Computed values

When TiSnSe4O12 in P-1 is calculated with PBEsol, the cell volume V (18 atoms) is 260.1 Å³.

We ran r²SCAN on MgCd2Sc6Al3 intermetallic in C2/m, No. 12 and found that its cell volume V is 496.6 Å³ and its number of formula units Z is 2.

When ordered Sn0.4Si0.2Ge0.4 in R3m, No. 160 is calculated with HISS, the cell volume V (hexagonal axes, 30 atoms) is 792.7 Å³.

We ran WC on Al3NiZnIrZr3 in P-6, No. 174 and found that its cell volume V (9 atoms) is 149.3 Å³ and its volume per atom is 16.59 Å³.

When AlCo2Ga in Fm-3m is calculated with PBEsol, the cell volume V is 181.3 Å³ and the number of atoms in the cell is 16.

We ran r²SCAN on Zr6Rb2O6N3 in P6_3/mcm, No. 193 and found that its cell volume V (Z = 2) is 505.2 Å³.

When the cerium ruthenium sulfide CeRuS3 in Pnma, No. 62 is calculated with r²SCAN, the cell volume V (20 atoms) is 371.2 Å³.

When the sodium thallium nickel bromide Na3Tl3NiBr8 in R-3m, No. 166 is calculated with r²SCAN+U+rVV10, the cell volume V (hexagonal axes) is 1398 Å³ and the number of atoms in the cell is 45.

We ran PBEsol on the zinc sulfide ZnS in P3m1, No. 156 and found that its cell volume V is 305.9 Å³ and its number of formula units Z is 8.

We ran r²SCAN on Mn2CrGe in Fm-3m and found that its cell volume V is 234.1 Å³, its number of formula units Z is 4 and its volume per atom is 14.63 Å³.

When Hf3Ru4Ge4 in Immm is calculated with PET-OMat-S (machine-learned potential), the cell volume V (22 atoms) is 364.4 Å³ and the volume per atom is 16.57 Å³.

We ran HISS+SOC on In4As2PSb in I-4, No. 82 and found that its cell volume V is 458.3 Å³ and its number of formula units Z is 2.

When Co4AsP3Se4 in Cm, No. 8 is calculated with PBEsol, the cell volume V (24 atoms) is 354.5 Å³ and the volume per atom is 14.77 Å³.

When SnGe8Pb3 in Pmm2, No. 25 is calculated with HSE06, the cell volume V (12 atoms) is 338.5 Å³.

When tetragonal GeS2 in I-42d is calculated with LDA, the cell volume V is 263.9 Å³ and the number of atoms in the cell is 12.

We ran r²SCAN+rVV10 on the rubidium beryllium protactinium selenide RbBePaSe4 in P2_1/m, No. 11 and found that its cell volume V (14 atoms) is 369.2 Å³.

When SrMnCdP in P4/nmm is calculated with HSE06, the cell volume V (Z = 2) is 203.5 Å³ and the volume per atom is 25.43 Å³.

When the cobalt germanide Co3Ge in Pm-3m, No. 221 is calculated with TPSS, the cell volume V (4 atoms) is 44.24 Å³ and the volume per atom is 11.06 Å³.

We ran r²SCAN on CuAg7Zn4 intermetallic in P-1, No. 2 and found that its cell volume V (Z = 1) is 188.2 Å³ and its volume per atom is 15.68 Å³.

We ran r²SCAN on InCa2SbO6 in R3, No. 146 and found that its cell volume V (hexagonal axes) is 385.0 Å³, its number of formula units Z is 3 and its volume per atom is 12.83 Å³.

When ScTi3 intermetallic in P6_3/mmc, No. 194 is calculated with r²SCAN, the cell volume V (8 atoms) is 150.7 Å³ and the volume per atom is 18.84 Å³.

We ran BLYP on Mg6PtAg intermetallic in I4/mmm, No. 139 and found that its cell volume V is 322.4 Å³ and its number of formula units Z is 2.

When HgAu2SiTe4 in I-42m, No. 121 is calculated with r²SCAN, the cell volume V (16 atoms) is 494.8 Å³ and the volume per atom is 30.93 Å³.

When MoN2F4 in P-1, No. 2 is calculated with r²SCAN+rVV10, the cell volume V is 109.7 Å³, the number of formula units Z is 1 and the volume per atom is 15.67 Å³.